Calculated properties

| compound | symmetry | system | functional | Sn isomer shift relative to CaSnO3 or SnO2 [mm/s] | Sn quadrupole splitting [mm/s] | electric field gradient Vzz at Sn [×10²¹ V/m²] | asymmetry parameter of the electric field gradient at Sn |
|---|---|---|---|---|---|---|---|
| tetragonal Y2Au2Sn | P42/mnm | 119Sn Mössbauer spectrum | DFT-r2SCAN | 1.97 | -0.30 | 3.56 | 0.00 |